At the r2SCAN+U level, quadruple perovskite DyCu3Mn4O12 shows a unscreened plasma energy of free electrons of 2.06 eV, a sunlight absorbed by an opaque piece of 75 %, a daylight through a 10 nm film of 67 % and a mean interband ε2 from 800 to 2500 nm of 1.9.